DFT results

DFT (r2SCAN) run on La3AgZn2 (P4/mmm, tetragonal) finished: imaginary part of the interband dielectric function at 0.5 eV = 62, imaginary part of the interband dielectric function at 0.75 eV = 47, imaginary part of the interband dielectric function at 1 eV = 32, imaginary part of the interband dielectric function at 1.25 eV = 30, imaginary part of the interband dielectric function at 1.5 eV = 27, imaginary part of the interband dielectric function at 2 eV = 17
DFT (r2SCAN) run on Hf2TiPdN (P4/mmm) finished: imaginary part of the interband dielectric function at 3 eV = 12, imaginary part of the interband dielectric function at 5 eV = 9.8
DFT (r2SCAN) run on MgHfIr2 (P4/mmm, tetragonal) finished: imaginary part of the interband dielectric function at 3 eV = 11, imaginary part of the interband dielectric function at 5 eV = 14
DFT (r2SCAN) run on ordered ScPd2Ge0.5Si0.5 (Amm2, orthorhombic) finished: imaginary part of the interband dielectric function at 0.5 eV = 26, imaginary part of the interband dielectric function at 0.75 eV = 39, imaginary part of the interband dielectric function at 1 eV = 27, imaginary part of the interband dielectric function at 1.25 eV = 23, imaginary part of the interband dielectric function at 1.5 eV = 24, imaginary part of the interband dielectric function at 2 eV = 18
DFT (r2SCAN) run on La2InGa2 (Cmmm, orthorhombic) finished: imaginary part of the interband dielectric function at 0.5 eV = 44, imaginary part of the interband dielectric function at 0.75 eV = 31, imaginary part of the interband dielectric function at 1 eV = 29, imaginary part of the interband dielectric function at 1.25 eV = 31, imaginary part of the interband dielectric function at 1.5 eV = 26, imaginary part of the interband dielectric function at 2 eV = 22
DFT (r2SCAN) run on Zr4InC2Bi (P-6m2, hexagonal) finished: imaginary part of the interband dielectric function at 3 eV = 12, imaginary part of the interband dielectric function at 5 eV = 11
DFT (r2SCAN) run on LaAl12 (I4/mmm, tetragonal) finished: imaginary part of the interband dielectric function at 0.5 eV = 221, imaginary part of the interband dielectric function at 0.75 eV = 141, imaginary part of the interband dielectric function at 1 eV = 97, imaginary part of the interband dielectric function at 1.25 eV = 73, imaginary part of the interband dielectric function at 1.5 eV = 58, imaginary part of the interband dielectric function at 2 eV = 29
DFT (r2SCAN) run on NbMoSi (Pnma) finished: imaginary part of the interband dielectric function at 3 eV = 18, imaginary part of the interband dielectric function at 5 eV = 11
DFT (r2SCAN) run on MnRuSi2 (P4/mmm, tetragonal) finished: imaginary part of the interband dielectric function at 3 eV = 15, imaginary part of the interband dielectric function at 5 eV = 5.6
DFT (r2SCAN) run on Rh2Zn3Sn2 (P63/mmc, hexagonal) finished: imaginary part of the interband dielectric function at 0.5 eV = 80, imaginary part of the interband dielectric function at 0.75 eV = 44, imaginary part of the interband dielectric function at 1 eV = 29, imaginary part of the interband dielectric function at 1.25 eV = 14, imaginary part of the interband dielectric function at 1.5 eV = 8.1, imaginary part of the interband dielectric function at 2 eV = 11
DFT (r2SCAN) run on Rh2Pt4Sb (C2/m) finished: imaginary part of the interband dielectric function at 3 eV = 12, imaginary part of the interband dielectric function at 5 eV = 6.8
DFT (r2SCAN) run on SrIr2Sn2 (I4/mmm) finished: imaginary part of the interband dielectric function at 3 eV = 13, imaginary part of the interband dielectric function at 5 eV = 6.2
DFT (r2SCAN) run on Ti3C2Sb (P63/mmc, hexagonal) finished: imaginary part of the interband dielectric function at 0.5 eV = 79, imaginary part of the interband dielectric function at 0.75 eV = 38, imaginary part of the interband dielectric function at 1 eV = 34, imaginary part of the interband dielectric function at 1.25 eV = 31, imaginary part of the interband dielectric function at 1.5 eV = 22, imaginary part of the interband dielectric function at 2 eV = 13
DFT (r2SCAN) run on Pt2ZnAl (P4/mmm, tetragonal) finished: imaginary part of the interband dielectric function at 3 eV = 13, imaginary part of the interband dielectric function at 5 eV = 6.4
DFT (r2SCAN) run on La2AgZn3Ga4 (P-4m2, tetragonal) finished: imaginary part of the interband dielectric function at 0.5 eV = 53, imaginary part of the interband dielectric function at 0.75 eV = 38, imaginary part of the interband dielectric function at 1 eV = 28, imaginary part of the interband dielectric function at 1.25 eV = 22, imaginary part of the interband dielectric function at 1.5 eV = 25, imaginary part of the interband dielectric function at 2 eV = 23
DFT (r2SCAN) run on Ti3Pd4Zn2 (C2/m) finished: imaginary part of the interband dielectric function at 3 eV = 16, imaginary part of the interband dielectric function at 5 eV = 9.2
DFT (r2SCAN) run on VWRu (P4/nmm, tetragonal) finished: imaginary part of the interband dielectric function at 3 eV = 28, imaginary part of the interband dielectric function at 5 eV = 13
DFT (r2SCAN) run on La3Pd13B2 (P6/mmm, hexagonal) finished: imaginary part of the interband dielectric function at 3 eV = 12, imaginary part of the interband dielectric function at 5 eV = 7.4
DFT (r2SCAN) run on LaMg2Ag2Sn2 (R-3m, rhombohedral) finished: imaginary part of the interband dielectric function at 0.5 eV = 6.1, imaginary part of the interband dielectric function at 0.75 eV = 8.0, imaginary part of the interband dielectric function at 1 eV = 12, imaginary part of the interband dielectric function at 1.25 eV = 18, imaginary part of the interband dielectric function at 1.5 eV = 20, imaginary part of the interband dielectric function at 2 eV = 19
DFT (r2SCAN) run on SrIn2Ga (P4/nmm, tetragonal) finished: imaginary part of the interband dielectric function at 0.5 eV = 32, imaginary part of the interband dielectric function at 0.75 eV = 18, imaginary part of the interband dielectric function at 1 eV = 18, imaginary part of the interband dielectric function at 1.25 eV = 23, imaginary part of the interband dielectric function at 1.5 eV = 24, imaginary part of the interband dielectric function at 2 eV = 31
DFT (r2SCAN) run on Sc4MgRh5 (P4/mmm, tetragonal) finished: imaginary part of the interband dielectric function at 3 eV = 7.3, imaginary part of the interband dielectric function at 5 eV = 13
DFT (r2SCAN) run on CaPtSn3 (I4mm, tetragonal) finished: imaginary part of the interband dielectric function at 0.5 eV = 51, imaginary part of the interband dielectric function at 0.75 eV = 54, imaginary part of the interband dielectric function at 1 eV = 41, imaginary part of the interband dielectric function at 1.25 eV = 28, imaginary part of the interband dielectric function at 1.5 eV = 22, imaginary part of the interband dielectric function at 2 eV = 25
DFT (r2SCAN) run on Ca2Au2Zn (Immm, orthorhombic) finished: imaginary part of the interband dielectric function at 3 eV = 4.2, imaginary part of the interband dielectric function at 5 eV = 5.2
DFT (r2SCAN) run on Ti3WMo2B4 (Amm2) finished: imaginary part of the interband dielectric function at 0.5 eV = 48, imaginary part of the interband dielectric function at 0.75 eV = 26, imaginary part of the interband dielectric function at 1 eV = 29, imaginary part of the interband dielectric function at 1.25 eV = 32, imaginary part of the interband dielectric function at 1.5 eV = 28, imaginary part of the interband dielectric function at 2 eV = 27
DFT (r2SCAN) run on Au2ZnGa2 (P63/mmc, hexagonal) finished: imaginary part of the interband dielectric function at 0.5 eV = 108, imaginary part of the interband dielectric function at 0.75 eV = 61, imaginary part of the interband dielectric function at 1 eV = 29, imaginary part of the interband dielectric function at 1.25 eV = 14, imaginary part of the interband dielectric function at 1.5 eV = 20, imaginary part of the interband dielectric function at 2 eV = 17
DFT (r2SCAN) run on CaNi (Pnma, orthorhombic) finished: imaginary part of the interband dielectric function at 0.5 eV = 47, imaginary part of the interband dielectric function at 0.75 eV = 32, imaginary part of the interband dielectric function at 1 eV = 21, imaginary part of the interband dielectric function at 1.25 eV = 23, imaginary part of the interband dielectric function at 1.5 eV = 19, imaginary part of the interband dielectric function at 2 eV = 15
DFT (r2SCAN) run on La2Zn5Al3 (Ibam, orthorhombic) finished: imaginary part of the interband dielectric function at 3 eV = 15, imaginary part of the interband dielectric function at 5 eV = 8.1
DFT (r2SCAN) run on LaPd3Pt2 (P6/mmm, hexagonal) finished: imaginary part of the interband dielectric function at 3 eV = 12, imaginary part of the interband dielectric function at 5 eV = 7.5
DFT (r2SCAN) run on Hf4Pd15Al (P4/mmm, tetragonal) finished: imaginary part of the interband dielectric function at 3 eV = 22, imaginary part of the interband dielectric function at 5 eV = 8.1
DFT (r2SCAN) run on CaB2C (P42/mbc, tetragonal) finished: imaginary part of the interband dielectric function at 0.5 eV = 33, imaginary part of the interband dielectric function at 0.75 eV = 26, imaginary part of the interband dielectric function at 1 eV = 16, imaginary part of the interband dielectric function at 1.25 eV = 12, imaginary part of the interband dielectric function at 1.5 eV = 8.6, imaginary part of the interband dielectric function at 2 eV = 4.2
DFT (r2SCAN) run on Sc4ZrIr5 (P4/mmm, tetragonal) finished: imaginary part of the interband dielectric function at 0.5 eV = 45, imaginary part of the interband dielectric function at 0.75 eV = 49, imaginary part of the interband dielectric function at 1 eV = 47, imaginary part of the interband dielectric function at 1.25 eV = 36, imaginary part of the interband dielectric function at 1.5 eV = 29, imaginary part of the interband dielectric function at 2 eV = 14
DFT (r2SCAN) run on Ba2Ag5In5 (Pmmm, orthorhombic) finished: imaginary part of the interband dielectric function at 0.5 eV = 101, imaginary part of the interband dielectric function at 0.75 eV = 50, imaginary part of the interband dielectric function at 1 eV = 32, imaginary part of the interband dielectric function at 1.25 eV = 27, imaginary part of the interband dielectric function at 1.5 eV = 22, imaginary part of the interband dielectric function at 2 eV = 18